First-principles data

At the rev-vdW-DF2 level, a 2D form of Bi2Po3 (two layers, parallel, Po over a deeper Po) shows a bilayer E_bind per unit area of 0.404 J/m2.

According to r2SCAN+D3(BJ), a sheet of InGaSSe2 (two layers, parallel, Se over Se) has a bilayer E_bind per unit area of 0.173 J/m2.